DFT results

| formula | symmetry | system | method | computed bandgap [eV] | measured |
|---|---|---|---|---|---|
| wurtzite AlN | P63mc | - | evGW0@r²SCAN | 6.23 | band gap 6.1 eV (wurtzite, 0 K) |
| tetragonal Bi2CsEu2K | P4mm, #99 | - | HSE06 hybrid DFT | 1.11 | - |
| hexagonal ordered Ba0.5Sr0.5Si2 | P6/mmm, #191 | lattice fixed to that of BaCaSi4 | HSE06 hybrid DFT | 0.00 | - |
| rhombohedral C4Mn3O12Sr | R32, #155 | - | r²SCAN+U | 4.14 | - |
| orthorhombic Cs2GaLiP2 | Ibam, #72 | - | HSE06 hybrid DFT | 2.05 | - |
| monoclinic Ag4F2S | P2/m, #10 | - | r2SCAN meta-GGA | 0.00 | - |
| Mn5B2P | I4/mcm | - | r2SCAN meta-GGA | 0.00 | - |
| La2Ir2Sn | Immm | - | HSE06 hybrid DFT | 0.00 | - |
| rhombohedral AgInTe2 | R3m, #160 | - | DFT-LDA | 0.00 | AgInTe2 (chalcopyrite, I-42d): band gap 0.97 eV (300 K) |
| monoclinic Mo2TaTi4W2 | C2/m, #12 | - | HSE06 hybrid DFT | 0.00 | - |
| cubic ordered Mg0.25Cd0.75Se | P-43m, #215 | - | r²SCAN+rVV10 | 1.56 | - |
| tetragonal AsBiY2 | P4/mmm, #123 | lattice fixed to that of Y2AsSb | HSE06 hybrid DFT | 0.00 | - |
| monoclinic O6Si2Zr | C2/c, #15 | - | r²SCANh | 6.58 | - |
| cubic Al4NP3 | Pm-3m, #221 | - | HSEsol | 0.00 | - |
| monoclinic Ag2S2SeTe | Cc, #9 | - | HSE06 hybrid DFT | 1.67 | - |
| triclinic C11H17Br2N3Zn | P-1, #2 | - | HSE06 hybrid DFT | 3.53 | - |
| cubic F4Ge | I-43m, #217 | P = 4 GPa | vdW-DF-cx | 4.50 | - |
| trigonal BiF3 | - | - | HSE06 hybrid DFT | 6.86 | - |
| PbFePa2O8 | I-4 | - | HSE06 hybrid DFT | 0.00 | - |
| CHf2Pb MAX phase | - | under biaxial strain of +1.5% in the (0001) plane, other dimensions fixed | DFT (PBEsol) | 0.00 | - |
| trigonal SeSn2Te3Zn2 | P3m1, #156 | - | GLLB-SC | 1.08 | - |
| trigonal In2NiTe4 | P-3m1, #164 | - | r2SCAN meta-GGA | 0.65 | - |
| orthorhombic Ba2CaO4Zn | Cmmm, #65 | - | DFT (PBEsol) | 0.95 | - |
| monoclinic Al2As3K3 | P2_1/m, #11 | - | HSE06 hybrid DFT | 2.09 | - |
| orthorhombic AlCd2CuTe4 | Pmn2_1, #31 | - | HSE06 hybrid DFT | 1.85 | - |
| orthorhombic Ag3NaO2 | Ibam, #72 | - | DD-r²SCANH with spin-orbit coupling | 2.04 | - |
| trigonal CuF6HgK | P312, #149 | - | HSE06 hybrid DFT | 3.45 | - |
| ThMgCu2Si2 | P-3m1 | - | HSE06 hybrid DFT | 0.00 | - |
| orthorhombic BO9V5 | Cmc2_1, #36 | - | HSE06 hybrid DFT | 2.62 | - |
| triclinic InLiSeSnTe3 | P1, #1 | - | DFT (PBEsol) | 0.89 | - |
| monoclinic C15H9F3O2 | P2_1, #4 | - | HSE06 hybrid DFT | 4.03 | - |
| orthorhombic ordered Mg0.2Zn0.8S | Cmc2_1, #36 | - | HSE06 hybrid DFT | 3.70 | - |